DFT results

crystal; space group; method; calculated minimum direct gap minus fundamental gap from GLLB-SC [eV]
ZnWO4; No. 13; GLLB-SC; 0.08